According to DFT-r2SCAN, a (010) slab of Sr₂CaTeO₆ (P2₁/c, #14) (O-terminated, with O and SrO beneath) has a filled surface states above valence top of 1.38 eV, an empty surface states below conduction bottom of 1.29 eV and a tensile surface stress averaged over directions of 0.3 N/m. At the DFT-r2SCAN level, a (100) slab of orthorhombic calcium zirconate (Pnma, #62) (terminated by 2 O, with CaO beneath) shows a filled surface states above valence top of 0.35 eV and a tensile surface stress averaged over directions of 0.5 N/m. According to DFT-r2SCAN, a (010) slab of Ga₂Ge₂O₇ (P2₁/c, #14) (O-terminated, with O and Ga beneath) has a filled surface states above valence top of 0.11 eV, an empty surface states below conduction bottom of 0.38 eV and a tensile surface stress averaged over directions of 5.3 N/m. According to r2SCAN+rVV10, a (10-2) slab of Bi₃SbS₆ (P2₁/m, #11) (S-terminated, with SbS beneath) has a filled surface states above valence top of 0.32 eV and a tensile surface stress averaged over directions of -0.2 N/m. At the DFT-r2SCAN level, a (10-11) slab of LiMg₄Ru₂H₁₃ (P6₃/mmc, #194) (MgH-terminated, with MgH₃ beneath) shows a filled surface states above valence top of 0.70 eV, an empty surface states below conduction bottom of 0.40 eV and a tensile surface stress averaged over directions of 0.1 N/m. According to DFT-r2SCAN, a (010) slab of YAlGeO₅ (Pbam, #55) (terminated by 2 O, with Y beneath) has a filled surface states above valence top of 1.19 eV and a tensile surface stress averaged over directions of 1.7 N/m.